Crystal & Symmetry & Theory & Result \\
\hline
CoCu & P63/mmc & PET-OMat-S (machine-learned potential) & unit-cell volume 45.29 Å³; number of formula units Z 2 \\
TiW$_{7}$ & Im$\bar{3}$m & r²SCAN & unit-cell volume 253.1 Å³; number of atoms in the cell 16 \\
Sm$_{2}$Mn$_{12}$P$_{7}$ & P$\bar{6}$ & PBE & unit-cell volume 273.4 Å³; number of formula units Z 1 \\
33R-SiC & R3m & r²SCAN & unit-cell volume (hexagonal axes) 681.9 Å³; number of atoms in the cell 66 \\
YNi$_{4}$In & F$\bar{4}$3m & r²SCAN & unit-cell volume (24 atoms) 341.3 Å³; volume per atom 14.22 Å³ \\
BaBF$_{4}$I & F$\bar{4}$3m & LAK & unit-cell volume (28 atoms) 539.2 Å³ \\
Re$_{3}$MoS$_{4}$Te$_{4}$ & R3m & r²SCAN & unit-cell volume (hexagonal axes, Z = 3) 788.2 Å³ \\
GaBNAs & P3m1 & rev-vdW-DF2 & unit-cell volume (Z = 3) 172.3 Å³; volume per atom 14.36 Å³ \\